Crystal; Space group; Method; Formation energy from the elements [eV atom⁻¹]
SiTeSe; C2/c; r2SCAN+rVV10; -0.29